Calculated properties

MnNi12Ga3 (P4/mmm) / r2SCAN + SOC / spin magnetisation: 0.55 T
Cd₂Cl₃I (No. 12) / r2SCAN+rVV10 / calculated least direct gap with spin-orbit coupling: 2.86 eV
Au₂SrZn₂ (No. 139) / r2SCAN / interband ε2 (0.5 eV): 21 / interband ε2 (0.75 eV): 23 / interband ε2 (1 eV): 32 / interband ε2 (1.25 eV): 35 / interband ε2 (1.5 eV): 30 / interband ε2 (2 eV): 15
CaPd3S4 (Pm-3n) / r2SCAN / shear modulus: 34.4 GPa / Young's modulus: 93.2 GPa / Poisson ratio: 0.35 / density: 5.48 g/cm³ / hydrostatic bulk modulus: 106 GPa / universal anisotropy index: 0.35